Computed values

r2SCAN predicts that In1 La6 Ru2 (No. 12) has a N_5d(E_F) of La in states/(eV·La atom) of 0.82, a N_4f(E_F) of La in states/(eV·La atom) of 0.10, a N_4d(E_F) of Ru in states/(eV·Ru atom) of 0.51, a N_5s(E_F) of In in states/(eV·In atom) of 0.042 and a N_5p(E_F) of In in states/(eV·In atom) of 0.60.